Computed values

According to GFN1-xTB (tight binding), face-centered cubic Pt has a unit cell volume (4 atoms) of 69.12 Å³.
At the PBEsol level, La2AsN [Fd-3m, No. 227] shows a unit cell volume of 1458 Å³, a number of formula units Z of 16 and a volume per atom of 22.79 Å³.
According to LDA, cubic perovskite SnKI3 [Pm-3m, No. 221] has a unit-cell volume of 217.9 Å³, a number of atoms in the cell of 5 and a volume per atom of 43.58 Å³.
At the PBEsol level, CdAgLaAs2 [P3m1, No. 156] shows a unit cell volume (Z = 1) of 116.7 Å³.
At the PBEsol level, Be2HgCd2S5 [R3m, No. 160] shows a volume of the unit cell (hexagonal axes, 30 atoms) of 608.3 Å³.
According to r²SCAN, 1T-TiLiS2 has a unit cell volume (Z = 1) of 64.56 Å³.
According to PET-OMAD-S+D3(BJ) (machine-learned potential), rhombohedral perovskite AlBiO3 has a cell volume (hexagonal axes, Z = 6) of 321.9 Å³.
According to r²SCAN, TiScCuBSe2 [P3m1, No. 156] has a cell volume V of 103.0 Å³ and a number of atoms in the cell of 6.